DFT results

Crystal	Symmetry	Method	Remark	Result
YIrCu	Pnma	r2SCAN+rVV10	-	net magnetic moment 0.00 μB per formula unit
intermetallic MgPd3Ni2	#164	PBEsol+SOC	another spin order may be lower	net magnetic moment 1.39 μB/formula unit